Computed values

PBEsol+DMFT at 600 K with a fixed double counting, paramagnetic run on full-Heusler TiMn2Si, double counting: fixed, bands: pbesol, kelvin: 600 finished: DMFT gap in the paramagnetic phase = 0.0 eV, m*/m_DFT from DMFT = 1.92, γ_DMFT per f.u. = 26.1 mJ/(mol K²), largest long-lived local moment along one axis in paramagnetic DMFT = 0.82 μ_B, max. local √⟨m_z²⟩ (DMFT) = 2.06 μ_B
DFT-r2SCAN run on Ga3Sr3SbSi2O14 in P321 finished: calculated direct gap Eg,dir with spin-orbit coupling included = 4.50 eV
r2SCAN + spin-orbit coupling run on MgAg2SiSe3S in Cm finished: r2SCAN-calculated gap including spin-orbit effects = 1.35 eV
DFT-HSE06 run on BaB2ZrS3O3 in P1 finished: wavenumber of the lowest-lying optical phonon at the Brillouin zone centre (negative if imaginary) = 77.53 cm^-1
DFT-HSE06 run on HoOF in R-3m, (01-12) surface, ending in OF over Ho, from the bulk band edges (remark: 4f levels left out) finished: surface ionisation energy = 7.65 eV
DFT-r2SCAN run on Zn-Ga-Al compound ZnGa3Al4 in Imm2 finished: Al 3p PDOS per atom integrated over occupied states = 2.0, centroid of the occupied Al 3p PDOS (EF = 0) = -4.41 eV
a dielectric-dependent hybrid + spin-orbit coupling run on PbZrxSn1−xO3 (x = 0.75)/bismuth scandate heterojunction on PbZr0.75Sn0.25O3(001) finished: VBM of PbZr0.75Sn0.25O3 relative to BiScO3 = -0.014 eV, calculated Eg(PbZr0.75Sn0.25O3) = 3.600 eV, calculated Eg(BiScO3) = 3.427 eV
DFT-r2SCAN run on Y-Ni-Ru compound Y3NiRu2 in P4/mmm finished: elastic shear modulus = 48.8 GPa, elastic modulus = 127 GPa, Poisson's ratio σ = 0.30, crystallographic density Dx = 7.53 g/cc, modulus of hydrostatic compression = 108 GPa, universal elastic anisotropy index = 0.40